{"formula": "AgPdCl6", "sg": "C2/c", "xc": "r²SCAN+rVV10", "mean spins with what they induce (Ag) [μB]": 1}